Calculated properties

Al₂MgTe₄ [Aem2] by r2SCAN+rVV10 -> unit-cell volume (28 atoms) 900.8 Å³, volume per atom 32.17 Å³